First-principles data

When La2RuPN (P4/nmm, no. 129) is calculated with r2SCAN, the C11 is 194 GPa, the C12 is 59.8 GPa, the C13 is 73.6 GPa, the C33 is 118 GPa, the C44 is 45.6 GPa and the C66 is 85.3 GPa.
When MgAg2AsS4 (I-4, no. 82) is calculated with HSE12s, the density of states N(E) averaged over approximately EF ± 0.4 eV is 0.298 states/eV per atom.
We ran HSE06 on Ca4GeSe5(110) (I4, no. 79) (GeSe-terminated, with CaSe beneath, from the bulk band edges) and found that its E_vac − E_VBM is 5.90 eV.
We ran r2SCAN+rVV10 with HSE06 band edges on the S_i defect in BaSnS3 (Pnma, no. 62) and found that its ZPL energy for hole capture by the 0 charge state is 0.88 eV and its lattice reorganization energy λ (h⁺ capture, initial q = 0) is 0.61 eV.
We ran HSE06 on ordered AlSb0.5As0.5 (P4/mmm, no. 123) (uniaxially strained by +2.4% along [110], zero transverse strain) and found that its lowest optical phonon frequency at Γ (imaginary shown as negative) is -107.4 cm-1.
When CdZn3Se2Te2(11-20) (P3m1, no. 156) (6.3 Å thick film) is calculated with r2SCAN, the surface energy per unit area is 0.24 J/m2.
When I4/mcm CoSn2(101) on R-3 In6WO12(12-3-1) is calculated with r2SCAN+rVV10 with HSE06 band edges (remark: this method failed a lab check: a barrier's change between two metals on one substrate), the n-type Schottky barrier height is 0.46 eV and the p-type Schottky barrier height is 3.26 eV.
When Mo2O2ICl7 (P1, no. 1) (under biaxial strain of -1.5% in the (100) plane) is calculated with r2SCAN+rVV10, the strain energy per atom is 2.050 meV per atom and the average in-plane stress (tensile positive) is -0.810 GPa.
We ran r2SCAN+rVV10 with HSE06 band edges on Se on Mo's site in W2MoSe6 (P-6m2) (in the growth that favours it most) and found that its energy of defect formation with the Fermi level at the gap centre is 2.99 eV.
We ran MACE-MPA-0 (machine-learned potential) on the (110) surface of FeIr2Ni8 (C2/m) (10.3 Å film) and found that its surface energy per unit area is 2.66 J/m2.
We ran r2SCAN on HfTaSn (I4/mmm, no. 139) and found that its CIELAB lightness is 76, its a* (CIELAB colour) is 2, its CIELAB yellow-blue coordinate b* is 1 and its CIE 1976 a,b chroma is 2.
We ran r2SCAN on CuZnScS3 (R3m, no. 160) and found that its r2SCAN electronic dielectric constant is 7.76.